monoclinic ZrS2 (space group C2/m, monoclinic) by HSE06 hybrid DFT => calculated minimum vertical gap between the valence and conduction bands 1.94 eV, bandgap calculated with spin–orbit coupling (SOC) 1.78 eV [experimental value: ZrS2 (P-3m1): band gap 1.82 eV]